Calculated properties

Task: estimate the r²SCAN + SOC result for Hf3Fe2Rh in No. 123.
Answer: spin magnetisation 0.12 T

Task: estimate the r²SCAN + SOC result for NaAlCrF6 in No. 74.
Answer: spin magnetisation 0.41 T

Q: What does r²SCAN + SOC give for Hf2CrPt9 in P4/mmm?
A: The spin magnetisation is 0.21 T.

Task: estimate the r²SCAN + SOC result for BaBe2MnF8 in No. 12.
Answer: spin magnetisation 0.35 T

Q: What does r²SCAN + SOC give for CoNi2Pt3 in No. 65?
A: The spin magnetisation is 0.75 T.

Q: What does r²SCAN + SOC give for Mn2Co4Zn2C in No. 139?
A: The spin magnetisation is 1.27 T.